{"formula": "BiLaO3", "sg": "P2_1/c, #14", "case": "neutral point defect V_Bi, periodic cell with 40 atoms", "xc": "DD-PBE0", "remark": "doubtful", "theoretical widest DOS gap near the Fermi level E_F [eV]": 1.481}
{"formula": "Cd5Zn2Se3Te4", "sg": "R3m", "case": "Sb substituting for Se (site 2 of 3), 1 in 9", "xc": "r²SCAN+D4", "theoretical widest DOS gap near the Fermi level E_F [eV]": 0.790, "theoretical energy gap between occupied and unoccupied states [eV]": 0.000}